DFT results

Crystal & Space group & Case & Theory & Result \\
\hline
SnZr3 & I4/mmm & - & DFT-HSE06 & near-Fermi-level density of states (DOS, window half-width ≈ 0.2 eV) 0.652 states/eV per atom; Fermi velocity averaged over the Fermi surface 4.283 10⁵ m/s \\
BaAuZn2 & R-3m & - & TM & near-Fermi-level density of states (DOS, window half-width ≈ 0.2 eV) 0.700 states/eV per atom; Fermi velocity averaged over the Fermi surface 4.986 10⁵ m/s \\
MoC & F-43m & - & DFT-HSE06 & near-Fermi-level density of states (DOS, window half-width ≈ 0.2 eV) 0.427 states/eV per atom; Fermi velocity averaged over the Fermi surface 5.182 10⁵ m/s; ΔE relative to the WC-type structure 713.3 meV per atom \\
Co4NiCu2 & R-3m & (11-20) surface, 4.9 Å film & DFT-PBEsol & near-Fermi-level density of states (DOS, window half-width ≈ 0.2 eV) 0.973 states/eV per atom; spin polarisation of the electronic states near the Fermi level -61.82 %; largest atomic spin magnetic moment 1.853 Bohr magnetons \\
TiTa2Mo6 & P-31m & (11-20) surface plane, 7.7 Å thick & HSE12s & near-Fermi-level density of states (DOS, window half-width ≈ 0.2 eV) 0.707 states/eV per atom \\
CaScCu2Sn2 & P-3m1 & - & DFT-r2SCAN & near-Fermi-level density of states (DOS, window half-width ≈ 0.2 eV) 0.407 states/eV per atom \\
CaCu2Al3 & P6/mmm & - & DFT-PBEsol & near-Fermi-level density of states (DOS, window half-width ≈ 0.2 eV) 0.272 states/eV per atom; Voigt–Reuss–Hill shear modulus 64.10 GPa; isotropic Young's modulus in the Voigt–Reuss–Hill (VRH) scheme 154.8 GPa; c11 157.9 GPa; c12 43.86 GPa; c13 48.50 GPa \\
β-Nb2C & P-31m & (10-10) surface, 15.6 Å film & DFT-r2SCAN & near-Fermi-level density of states (DOS, window half-width ≈ 0.2 eV) 0.485 states/eV per atom \\